crystal, space group, system, theory, remark, result
Pd₂SnBi, "Pmmn, No. 59", -, r2SCAN meta-GGA, -, average Pd Bader charge -0.53 e; average Sn Bader charge 0.67 e; average Bi Bader charge 0.39 e
CaSnF4, P4/mmm, -, r2SCAN meta-GGA, -, bulk modulus K 83 GPa
NaCrGeS3, P21/m, -, r2SCAN+rVV10, -, shortest Ge–S bond length 2.36 Å; shortest Cr–S bond length 2.41 Å; shortest Na–S bond length 2.77 Å
NiSi₂P₃, "Cc, No. 9", -, DFT-LDA, doubtful: it includes the strain energy of another functional's geometry, energy relative to the ordered Imm2 structure 19.03 meV atom⁻¹
Bi₃AlS₆, "P2₁/m, No. 11", "temperature: 600, bands: hse06, carriers: holes, doping: 19", perturbation theory (r2SCAN), -, electronic dielectric constant supplied to AMSET 10.0
Ca₀.₂₅Y₀.₇₅Mo₆S₈, "R-3, No. 148", random-alloy phase, r2SCAN meta-GGA, -, cell volume per atom 18 Å3/atom
ilmenite-type CuVO₃, "R-3, No. 148", Cl-on-O substitution (Cl_O), HSE06 hybrid DFT, further charges may be stable, (0/+) charge transition level above the VBM 0.49 eV; (0/+) charge transition level below the CBM 0.96 eV
BaBiF₅, "C2/c, No. 15", -, r2SCAN+rVV10, -, magnetization M 0.0 μB per atom